Sr2ZrTiO6 (space group #25) / rigid-ion Morse (force field) (remark: doubtful) / unit cell volume 133.2 Å³ / number of formula units Z 1
Na2Sr3Si5 (space group Cmcm) / PBE / unit cell volume 1062 Å³ / number of atoms in the cell 40